{"formula": "RuGa2", "sg": "#70", "xc": "SCAN+rVV10", "unit cell volume (Z = 8) [Å³]": 328.9}
{"formula": "Zr3In4", "sg": "#127", "xc": "r2SCAN meta-GGA", "unit cell volume (Z = 2) [Å³]": 333.3, "volume per atom [Å³]": 23.81}
{"formula": "digallium tritelluride (Ga2Te3)", "sg": "#166", "xc": "r2SCAN+rVV10", "unit cell volume (hexagonal axes) [Å³]": 398.6, "number of formula units Z": 3}
{"formula": "K2TaNbO6", "sg": "#225", "xc": "PBE+U", "unit cell volume [Å³]": 520.9, "number of formula units Z": 4}
{"formula": "TaSi", "sg": "Cmmm", "xc": "LAK", "unit cell volume (Z = 2) [Å³]": 63.69}
{"formula": "lead disulfide (PbS2)", "sg": "#58", "xc": "HSE06 hybrid DFT", "unit cell volume [Å³]": 170.0, "number of formula units Z": 2}
{"formula": "CoNi2Be5", "sg": "P4/mmm", "xc": "r2SCAN meta-GGA", "unit cell volume [Å³]": 67.44, "number of atoms in the cell": 8, "volume per atom [Å³]": 8.430}
{"formula": "BaSbO3", "sg": "#148", "xc": "rMS-RPBEl", "unit cell volume (hexagonal axes, 30 atoms) [Å³]": 469.6, "volume per atom [Å³]": 15.65}
{"formula": "Ca2SBr2", "sg": "#164", "xc": "r2SCAN+rVV10", "unit cell volume (Z = 1) [Å³]": 140.4}
{"formula": "M'-yttrium orthotantalate", "xc": "r2SCAN meta-GGA", "unit cell volume [Å³]": 147.2, "number of formula units Z": 2, "volume per atom [Å³]": 12.27}
{"formula": "MnFePtCo", "sg": "#47", "xc": "DFT (PBEsol)", "unit cell volume [Å³]": 47.96, "number of atoms in the cell": 4}
{"formula": "Al2B3N4As", "sg": "#8", "xc": "DFT (PBEsol)", "unit cell volume (Z = 2) [Å³]": 179.8, "volume per atom [Å³]": 8.989}
{"formula": "Fe2Co3Ni", "sg": "#99", "xc": "DFT (PBEsol)", "unit cell volume (6 atoms) [Å³]": 63.83}
{"formula": "Ba3ZrTi2S9", "sg": "#99", "xc": "r2SCAN meta-GGA", "unit cell volume [Å³]": 353.4, "number of atoms in the cell": 15}
{"formula": "CaLu2S4", "sg": "#62", "xc": "r2SCAN meta-GGA", "unit cell volume [Å³]": 631.7, "number of atoms in the cell": 28}
{"formula": "HfSeTe", "sg": "#12", "xc": "PBE+D3(BJ)", "unit cell volume [Å³]": 321.4, "number of atoms in the cell": 12}
{"formula": "BeY3PS4", "sg": "#215", "xc": "PW91", "unit cell volume (Z = 1) [Å³]": 202.9}
{"formula": "LuAgOS", "sg": "#67", "xc": "DFT (PBEsol)", "unit cell volume (Z = 4) [Å³]": 265.1}
{"formula": "Cs4PdSn4", "sg": "#15", "xc": "DFT (PBE)", "unit cell volume (36 atoms) [Å³]": 1581}
{"formula": "Sc5Ga3", "sg": "P63/mcm", "xc": "HSE06+D3", "unit cell volume (16 atoms) [Å³]": 319.4}
{"formula": "BaPb2V2O8", "sg": "#166", "xc": "r2SCAN meta-GGA", "unit cell volume (hexagonal axes, Z = 3) [Å³]": 579.1}
{"formula": "In2Al5As6Bi", "sg": "#160", "xc": "DFT (PBEsol)", "unit cell volume (hexagonal axes, 42 atoms) [Å³]": 1067}
{"formula": "B2Al2N3P", "sg": "#6", "xc": "DFT (PBEsol)", "unit cell volume [Å³]": 77.88, "number of formula units Z": 1, "volume per atom [Å³]": 9.735}
{"formula": "Ga2SbN", "sg": "#115", "xc": "DFT (PBEsol)", "unit cell volume (4 atoms) [Å³]": 75.31}
{"formula": "Ag2Si4O9", "sg": "#1", "xc": "r2SCAN meta-GGA", "unit cell volume (Z = 1) [Å³]": 229.7}
{"formula": "Ba2LaSbO6", "sg": "#148", "xc": "DFT (PBEsol)", "unit cell volume (hexagonal axes, Z = 3) [Å³]": 476.9}
{"formula": "ZrSeS", "sg": "#156", "xc": "LAK", "unit cell volume (3 atoms) [Å³]": 77.76, "volume per atom [Å³]": 25.92}
{"formula": "LuGa32Al15O72", "sg": "#143", "xc": "r2SCAN meta-GGA", "unit cell volume (120 atoms) [Å³]": 1123, "volume per atom [Å³]": 9.360}
{"formula": "Al2Ga2P3As", "sg": "Amm2", "xc": "MS2", "unit cell volume [Å³]": 334.1, "number of atoms in the cell": 16}
{"formula": "TaWS4", "sg": "#6", "xc": "r2SCAN+rVV10", "unit cell volume (6 atoms) [Å³]": 112.1}
{"formula": "SrCaCu4S4", "sg": "#164", "xc": "r2SCAN+rVV10", "unit cell volume (10 atoms) [Å³]": 175.6}
{"formula": "erniggliite (Tl2As2SnS6)", "xc": "DFT (PBEsol)", "unit cell volume [Å³]": 273.7, "number of formula units Z": 1}